compound	symmetry	theory	theoretical smallest valence-to-conduction band gap at the same k-point [eV]
orthorhombic Li6TaBiO8	Fmm2, orthorhombic	HSE	3.902